Simulation summary

RuIr₂Zn₉ intermetallic (P6₃/mmc), (0001) surface by the study of adsorption in HSE06+D4 (starting from r2SCAN's structures) → adsorption energy of C by HSE06+D4 4.06 eV, adsorption energy of CH3 by HSE06+D4 0.67 eV, adsorption energy of C less that of CH3 by HSE06+D4 3.39 eV